Calculated properties

compound	symmetry	method	result
RaPt	P63/mmc	DFT (PBEsol)	ω_log 6.5 meV; λep⟨(ħω)²⟩ 6 meV²
δ′-NNb	-	DFT (PBEsol)	ω_log 32.2 meV; λep⟨(ħω)²⟩ 319 meV²
CaCuSi	P63/mmc, #194	DFT (PBEsol)	ω_log 17.0 meV; defect-free London length λL 45 nm; clean-limit coherence length 581 nm; superconducting gap variation over the Fermi surface 79 %; λep⟨(ħω)²⟩ 193 meV²
Ag3Hf2Lu2Ta	P4/mmm, #123	DFT (PBEsol)	ω_log 7.8 meV; defect-free London length λL 60 nm; clean-limit coherence length 190 nm; superconducting gap variation over the Fermi surface 84 %; λep⟨(ħω)²⟩ 72 meV²
Cd3GeSr	I4mm, #107	DFT (PBEsol)	ω_log 10.2 meV; λep⟨(ħω)²⟩ 40 meV²
AlBSc3	Pm-3m, #221	DFT (PBEsol)	ω_log 21.5 meV; defect-free London length λL 104 nm; clean-limit coherence length 20 nm; superconducting gap variation over the Fermi surface 51 %; λep⟨(ħω)²⟩ 683 meV²
CaIr2Si2	I4/mmm	DFT (PBEsol)	ω_log 22.4 meV; λep⟨(ħω)²⟩ 190 meV²
BCSc	P-6m2, #187	DFT (PBEsol)	ω_log 54.3 meV; λep⟨(ħω)²⟩ 609 meV²